DFT results

* InAl3N4 (space group Pmn21): HSEsol calculated E<sub>g</sub> (direct) 4.04 eV, calculated SOC-corrected band gap 4.04 eV, crystal density 4.63 g/cm³, ΔE vs. competing phases 19 meV atom⁻¹
* Ba<sub>2</sub>NiSi<sub>3</sub> (space group #69): DFT (r2SCAN) average atomic basin volume of barium from Bader analysis 27.2 Å3, average atomic basin volume of nickel from Bader analysis 20.0 Å3, average atomic basin volume of silicon from Bader analysis 24.6 Å3